Simulation summary

When Cs3STeTl (space group Pmn2_1) is calculated with PBE, the atomic volume is 45.6 Å³/atom. When a free-standing 2D crystal of Sb4SeTe5 (space group C2/m) (2-layer) is calculated with r²SCAN+D3(BJ), the cleavage energy is 0.33 J/m². When BaBiPt (space group P-6m2) (wavelength: 633, thickness: 10) is calculated with PBEsol, the colour coordinate b* is 14, the CIELAB chroma is 15, the solar absorptance of a flat surface is 53 %, the T_vis (daylight, 10 nm thick film) is 48 %, the spectral width of the hyperbolic region is 0.00 eV and the absolute reflectance anisotropy between polarizations at 633 nm is 31 points. We ran r²SCAN+rVV10 on BiInLi2Se4 (space group I-4m2) and found that its ρ_calc is 5.95 g/cc, its E_coh per atom is 3.27 eV per atom and its DOS(E_F) is 0.036 per eV per atom.